Calculated properties

With PBE+D3, we obtain for hexagonal GaN a unit-cell volume of 46.78 Å³ and a number of atoms in the cell of 4.

With HSE06, we obtain for Hg2Zn2S2TeSe (space group Cm) a unit-cell volume (16 atoms) of 412.5 Å³.

With r2SCAN, we obtain for Cu3Mg4ThO12 (space group Im-3) a unit-cell volume of 417.6 Å³ and a number of atoms in the cell of 40.

Calculations on SnGe11 (space group C222) with GFN1-xTB (tight binding) yield a unit-cell volume of 597.1 Å³, a number of atoms in the cell of 24 and a volume per atom of 24.88 Å³.

With PW91, we obtain for L12 Ag3Au (space group Pm-3m) a unit-cell volume of 72.35 Å³ and a number of formula units Z of 1.

Calculations on InGaS2 (space group R3m) with PET-OMAD-S+D3(BJ) (machine-learned potential) yield a unit-cell volume (hexagonal axes) of 266.0 Å³ and a number of formula units Z of 3.

With r²SCAN+rVV10, we obtain for Ag3Ga2P3 (space group P-4) a unit-cell volume of 1530 Å³ and a number of atoms in the cell of 80.

Calculations on CsAuHgSe2 (space group Cmme) with HSE06 yield a unit-cell volume (Z = 4) of 663.5 Å³ and a volume per atom of 33.18 Å³.